Computed values

- Pt2NiCu3 (100) surface [C2/m], 15.6 Å film: DFT-r2SCAN average nearest-neighbor distance ⟨dNN⟩ 2.531 angstrom, film thickness (nucleus to nucleus) 14.24 angstrom, shortest nearest-neighbor distance 2.491 angstrom
- Cu2O(SO4) (copper(II) oxysulfate) [Pnnm]: DFT-r2SCAN elastic tensor component C44 10.7 GPa, elastic tensor component C55 23.7 GPa, elastic tensor component C66 39.3 GPa
- Ca2PtAu3Sn4 [P-4m2]: DFT-r2SCAN Fermi-level DOS projected onto Ca 3d orbitals (per eV per Ca atom) 0.35, Fermi-level DOS projected onto Pt 5d orbitals (per eV per Pt atom) 0.40, Fermi-level DOS projected onto Au 5d orbitals (per eV per Au atom) 0.10, Fermi-level DOS projected onto Sn 5s orbitals (per eV per Sn atom) 0.082, Fermi-level DOS projected onto Sn 5p orbitals (per eV per Sn atom) 0.49
- NiIn3 [Cmcm]: DFT-r2SCAN Fermi-level DOS projected onto Ni 3d orbitals (per eV per Ni atom) 0.35, Fermi-level DOS projected onto In 5s orbitals (per eV per In atom) 0.077, Fermi-level DOS projected onto In 5p orbitals (per eV per In atom) 0.20